First-principles data

Crystal  Symmetry  Case  Method  Remark  Result
rhombohedral LaOF  R-3m  O vacancy  r²SCAN with HSE06 band edges  further charges may be stable  (+1/+2) thermodynamic transition level above the valence band edge 3.50 eV; (+1/+2) thermodynamic transition level below the conduction band edge 2.35 eV; (0/+1) thermodynamic transition level above the valence band edge 4.62 eV; (0/+1) thermodynamic transition level below the conduction band edge 1.23 eV
ordered Mg$_{0.5}$Zn$_{0.5}$O  Pmc2$_{1}$, #26  interstitial H  r²SCAN with HSE06 band edges  -  (-1/+1) thermodynamic transition level above the valence band edge 3.63 eV; (-1/+1) thermodynamic transition level below the conduction band edge 0.23 eV
S4 Sc2 Zn1  Fd$\bar{3}$m, #227  antisite S on the Zn sublattice  DFT-HSE06  further charges may be stable  (+1/+2) thermodynamic transition level above the valence band edge 0.02 eV; (+1/+2) thermodynamic transition level below the conduction band edge 1.55 eV; (0/+1) thermodynamic transition level above the valence band edge 0.42 eV; (0/+1) thermodynamic transition level below the conduction band edge 1.15 eV
ordered Mg$_{0.75}$Zn$_{0.25}$O  P$\bar{4}$3m, #215  substitutional Al impurity at the Mg site  r²SCAN with HSE06 band edges  further charges may be stable  (0/+1) thermodynamic transition level above the valence band edge 4.33 eV; (0/+1) thermodynamic transition level below the conduction band edge 0.12 eV
AgMg2AlSe4  I-42m  Mg on Ag's site  r²SCAN+rVV10 with HSE06 band edges  -  (0/+1) thermodynamic transition level above the valence band edge 2.86 eV; (0/+1) thermodynamic transition level below the conduction band edge 0.05 eV
ordered Mg$_{0.5}$Cd$_{0.5}$Se  R3m, #160  substitutional Co impurity at the Mg site  r²SCAN+rVV10 with HSE06 band edges  -  (0/+1) thermodynamic transition level above the valence band edge 0.04 eV; (0/+1) thermodynamic transition level below the conduction band edge 2.27 eV
ZrF4  P21/c  Ta on Zr's site  r²SCAN with HSE06 band edges  further charges may be stable  (0/+1) thermodynamic transition level above the valence band edge 6.29 eV; (0/+1) thermodynamic transition level below the conduction band edge 1.56 eV
scheelite-type strontium chromate  -  Sr monovacancy  r²SCAN with HSE06 band edges  -  (-2/0) thermodynamic transition level above the valence band edge 1.36 eV; (-2/0) thermodynamic transition level below the conduction band edge 2.49 eV